Computed values

Calculations on Ag<sub>5</sub>Cu (No. 65) with r²SCAN yield a volumetric mass density of 10.20 g/cm³, a formation energy with respect to competing phases of 64 meV atom⁻¹, a crystal binding energy relative to isolated atoms of 2.98 eV/atom and an electronic DOS g(E<sub>F</sub>) of 0.27 per eV per atom.
With r²SCAN+rVV10, we obtain for CeCs<sub>2</sub>O<sub>3</sub> (No. 36) a volumetric mass density of 5.36 g/cm³, a formation energy with respect to competing phases of -32 meV atom⁻¹ and a crystal binding energy relative to isolated atoms of 4.98 eV/atom.
With r²SCAN+rVV10, we obtain for a-Si<sub>0.61</sub>Ca<sub>0.2</sub>La<sub>0.19</sub>O<sub>1.7</sub> (remark: a learned potential made the glass) a specific mass of 3.44 g/cm³.
Calculations on Te (R32) (no spin) with r²SCAN+rVV10 yield a volumetric mass density of 5.05 g/cm³ and a crystal binding energy relative to isolated atoms of 2.36 eV/atom. Measurements on Te (P3121) find a cohesive energy of 47 kcal/mol. Measurements on Te (rhombic) find a density of 6.24 g/cm³ (293 K).
Calculations on Y2RuO5 (P21/c) with r²SCAN yield a volumetric mass density of 5.95 g/cm³, a formation energy with respect to competing phases of 63 meV atom⁻¹ and a crystal binding energy relative to isolated atoms of 6.44 eV/atom.
Calculations on Al<sub>9</sub>Fe<sub>4</sub> (No. 139) with r²SCAN yield a volumetric mass density of 4.61 g/cm³, a formation energy with respect to competing phases of 52 meV atom⁻¹, a crystal binding energy relative to isolated atoms of 4.12 eV/atom and an electronic DOS g(E<sub>F</sub>) of 0.15 per eV per atom.
With r²SCAN, we obtain for Mn4N3 (I4/mmm) a volumetric mass density of 6.14 g/cm³, a formation energy with respect to competing phases of 27 meV atom⁻¹, a crystal binding energy relative to isolated atoms of 4.46 eV/atom and an electronic DOS g(E<sub>F</sub>) of 0.34 per eV per atom.
With r²SCAN+rVV10, we obtain for a-Si<sub>0.71</sub>Al<sub>0.2</sub>Mg<sub>0.09</sub>O<sub>1.81</sub> (remark: a learned potential made the glass) a gravimetric density of 2.341 g/cm³, a modulus of elasticity of 69.176 GPa, an average cation coordination of 4.042, an average bond distance of 1.685 Å and an energy of formation of -2.998 eV/atom.